DFT results

compound & space group & case & theory & remark & result \\
\hline
Lu2HfZrN2O4 & C2 & - & r2SCAN+D3(BJ) & - & lowest optical phonon at the zone centre (negative if imaginary) 63.70 cm⁻¹; mean electronic relative permittivity 5.495; long-wavelength refractive index (mean over directions) 2.344 \\
Sc3TiAu4 & P4/mmm & - & PBEsol & - & lowest optical phonon at the zone centre (negative if imaginary) 44.60 cm⁻¹ \\
Cu2InGaSe4 & I-4 & +2% uniaxial strain along [110] & r2SCAN & - & lowest optical phonon at the zone centre (negative if imaginary) 59.58 cm⁻¹ \\
La2V2Si3 & C2/m, no. 12 & - & PET-OMat-S (machine-learned potential) & - & lowest optical phonon at the zone centre (negative if imaginary) 71.30 cm⁻¹ \\
chalcopyrite copper gallium ditelluride & I-42d, no. 122 & under uniaxial strain of -3% in the [110] direction & r2SCAN & - & lowest optical phonon at the zone centre (negative if imaginary) 58.90 cm⁻¹ \\
LaNiO2 & P4/mmm & -0.8% biaxial strain in the (001) plane & HSEsol & doubtful & lowest optical phonon at the zone centre (negative if imaginary) -192.6 cm⁻¹ \\
KNa2AuO2 & Pnnm, no. 58 & - & r2SCAN & - & lowest optical phonon at the zone centre (negative if imaginary) 53.53 cm⁻¹ \\
CdHgZn6Te8 & P3m1 & - & r2SCAN & - & lowest optical phonon at the zone centre (negative if imaginary) 15.69 cm⁻¹ \\